Compound  Symmetry  Functional  Result
AlGaO$_{4}$Si  Pna2$_{1}$  r²SCAN  cell volume (28 atoms) 404.0 Å³
HfMnPd6  P4/mmm  PET-OMat-S (machine-learned potential)  cell volume 124.8 Å³; number of atoms in the cell 8